Calculated properties

Within DFT (r2SCAN), tetragonal Rh<sub>3</sub>ZnGa<sub>2</sub> (P4/mmm) is found to have a resistivity times mean free path along worst axis of 19.8 ×10⁻¹⁶ Ω m².

Within DFT (r2SCAN), tetragonal Mg<sub>2</sub>Zr<sub>2</sub>CuAgAu<sub>2</sub> (P-4m2) is found to have a resistivity times mean free path along worst axis of 17.5 ×10⁻¹⁶ Ω m².

Within DFT (r2SCAN), orthorhombic Co<sub>4</sub>Pt (Imma) is found to have a resistivity times mean free path along worst axis of 15.7 ×10⁻¹⁶ Ω m² and a spin polarisation of current of 72 %.

Within DFT (r2SCAN), rhombohedral Ni<sub>3</sub>Ga<sub>2</sub> (R-3m) is found to have a resistivity times mean free path along worst axis of 16.9 ×10⁻¹⁶ Ω m².